1. P4/nmm LaOF(001) on Fm-3m Au(100): r2SCAN+rVV10 (remark: an idealized interface; this method failed its lab check) inverse interface capacitance with frozen ions 1.7 m²/F, added equivalent oxide thickness with frozen ions 0.6 Å
2. Ba₄Hg₃In (I4/mmm, #139): DFT-r2SCAN interband ε2 (0.5 eV) 58, interband ε2 (0.75 eV) 35, interband ε2 (1 eV) 27, interband ε2 (1.25 eV) 21, interband ε2 (1.5 eV) 15, interband ε2 (2 eV) 11